crystal, symmetry, case, method, remark, result
Fe5V2SiB2, P4/mbm, -, r2SCAN, -, volume 9.7 A^3/atom
La2Au2Ge3, Cmcm, -, r2SCAN, -, volume 22.4 A^3/atom
CrK3F6, Fm-3m, -, r2SCAN+U, elastically unstable, density 2.83 g/cc
NpY3Rb3Se8, R-3m, -, r2SCAN+rVV10, -, distance between the nearest neptunium and selenium atoms 2.84 Å; distance between the nearest yttrium and selenium atoms 2.87 Å; distance between the nearest rubidium and selenium atoms 3.42 Å
oP10-CrB4(001)/hexagonal WB2(0001) interface, -, -, r2SCAN+rVV10, -, ideal work of separation (W_sep) 5.91 J m-2; shortest interatomic distance across the interface 2.19 Å; contact potential difference Φ(CrB4) − Φ(WB2) 0.15 eV
TiGeO4, P21, 4 + 4 superlattice, SG4, -, conduction-band effective mass 2.68 mₑ
BaSi4O9, P321, -, r2SCAN, signs depend on the cell's orientation, SHG coefficient d11 -0.44 pm/V
Ca2LiPO, P4/mmm, -, PBEsol+D3, -, bulk modulus B 75 GPa
SnCdNa2Se4, I-4, -, HSE06, -, computed Eg 2.33 eV
TaVCSe2, P3m1, -, rVV10, -, density of states N(E) averaged over approximately EF ± 0.2 eV 0.245 states/eV per atom; GH 42.86 GPa; isotropic Young's modulus in the Voigt–Reuss–Hill (VRH) scheme 106.4 GPa; elastic stiffness constant C11 233.9 GPa; elastic stiffness constant C12 51.00 GPa; elastic stiffness constant C13 20.86 GPa
PbBa4F10, I4/mmm, -, HSE06, -, computed Eg 5.70 eV
CsLaPdO3, C2/m, -, r2SCAN, -, energy above the convex hull 0.0 meV atom⁻¹; cohesion energy 5.03 eV atom⁻¹; density 6.54 g/cc
rock-salt rubidium hydride, Fm-3m, Cu_i, r2SCAN+rVV10 with HSE06 band edges, -, ZPL position for electron capture by a center of charge +2 3.54 eV; Franck–Condon relaxation energy on electron trapping by the +2 charge state 1.03 eV; mean phonon energy Eph for capture of an electron by the +2 charge state 94 meV; classical barrier for nonradiative electron capture in the +2 charge state 1.53 eV; vertical emission energy for radiative electron capture by the +2 state 2.51 eV; emission FWHM at 300 K for electron capture in charge state +2 0.75 eV
Mg3Sc5, P4/mmm, -, r2SCAN, -, bulk modulus B 52 GPa
NaCa2Si3O8(OH), P-1, "N on O's site, site 2i at 0.23 0.59 0.6", r2SCAN with HSE06 band edges, -, charge-state transition level (+/0) referenced to the VBM 0.34 eV; charge-state transition level (+/0) under the CBM 6.42 eV; charge-state transition level (0/-) referenced to the VBM 2.84 eV; charge-state transition level (0/-) under the CBM 3.92 eV
CsFeCr2O8, C2/m, -, r2SCAN+U, -, electron DOS effective mass 5.1 mₑ; Nc at 300 K 2.9e+20 cm⁻³; energy of the next same-spin conduction band above the lowest conduction band 0.12 eV; mh* 3.8 mₑ; valence-band density-of-states effective mass 4.6 mₑ; valence-band effective DOS at 300 K 2.5e+20 cm⁻³